According to r2SCAN, corrected for spin-orbit coupling, marcasite-type OsP2 has a formation energy from the elements of -0.59 eV atom⁻¹. In experiments on it, the formation enthalpy is -31.5 kcal/mol (298 K).

At the r2SCAN+U level, CoO8P2SrZn (#2) shows a formation energy from the elements of -2.51 eV atom⁻¹.

According to HSE06, Fe7InN2 (#225) (remark: doubtful) has a formation energy from the elements of 0.05 eV atom⁻¹.

According to AM05, Ga2PSb (P3m1) (remark: doubtful: it includes the strain energy of another functional's geometry) has a formation energy from the elements of -0.18 eV atom⁻¹.

According to r2SCAN+rVV10, Bi2IrO5 (#1) has a formation energy from the elements of -1.15 eV atom⁻¹.

At the N12 level, Ag12AuSn3 (#42) (remark: doubtful: it includes the strain energy of another functional's geometry) shows a formation energy from the elements of -0.08 eV atom⁻¹.

At the BEEF-vdW level, C6H14AgN4O12 (#2) (remark: doubtful: it includes the strain energy of another functional's geometry) shows a formation energy from the elements of -0.74 eV atom⁻¹.

At the HSE06 level, As3Sc8Se4 (#12) shows a formation energy from the elements of -1.59 eV atom⁻¹.

At the r2SCAN+rVV10 level, BaLiNdS3 (#62) shows a formation energy from the elements of -2.23 eV atom⁻¹.

At the HSE06 level, CaFe2O4-type O4Sc2Sr shows a formation energy from the elements of -3.49 eV atom⁻¹.

According to BEEF-vdW, TiPtNiCd (I-4m2) has a formation energy from the elements of -0.38 eV atom⁻¹.

At the r2SCAN level, Al3CuSc2 (#166) shows a formation energy from the elements of -0.53 eV atom⁻¹.